Calculated properties

Within r²SCAN+rVV10, K<sub>2</sub>MnTe<sub>2</sub> (Ibam, orthorhombic) is found to have a max. atomic-sphere spin moment m<sub>s</sub> of 4.28 Bohr magnetons.
Within r²SCAN, Ba<sub>2</sub>ScTcO<sub>6</sub> (C2/m, monoclinic) is found to have a max. atomic-sphere spin moment m<sub>s</sub> of 1.36 Bohr magnetons.
C<sub>6</sub>H<sub>14</sub>ClEuN<sub>10</sub>O<sub>7</sub> (P-1, triclinic) was studied in r²SCAN+rVV10, where its max. atomic-sphere spin moment m<sub>s</sub> equals 6.00 Bohr magnetons.
Within r²SCAN, MnCu<sub>12</sub>Ga<sub>3</sub> (P4/mmm, tetragonal) is found to have a max. atomic-sphere spin moment m<sub>s</sub> of 3.94 Bohr magnetons.
Within r²SCAN+rVV10, CsCoPuSe3 (Cmcm) is found to have a max. atomic-sphere spin moment m<sub>s</sub> of 4.61 Bohr magnetons and a ΔE (lowest non-altermagnetic order minus lowest altermagnetic order) of -35 meV per magnetic atom.
FrTiSe<sub>2</sub> (C2/c, monoclinic) was studied in r²SCAN+rVV10, where its max. atomic-sphere spin moment m<sub>s</sub> equals 0.79 Bohr magnetons.
LiFe2I6 (C2/c) was studied in r²SCAN+U+rVV10, where its max. atomic-sphere spin moment m<sub>s</sub> equals 3.71 Bohr magnetons, its average spin splitting in the highest 1 eV of occupied states equals 0.027 eV, its average spin splitting in the lowest 1 eV of unoccupied states equals 0.021 eV and its ΔE (lowest non-altermagnetic order minus lowest altermagnetic order) equals 1.8 meV per magnetic atom.
Mn2Pd9Ag (P4/mmm) was studied in r²SCAN, where its max. atomic-sphere spin moment m<sub>s</sub> equals 4.18 Bohr magnetons.